Calculated properties

1. natisite-type TiLi$_2$GeO$_5$, using the r²SCAN-relaxed structure: r²SCAN with independent particles and HSE06's gap, at long wavelengths refractive index 1.83, Δn 0.0806
2. CdCl2-type nickelous iodide (R$\bar{3}$m): BLYP (remark: it relaxed far from the starting structure; of the electrons alone, at long wavelengths) refractive index 2.08, Δn 1.01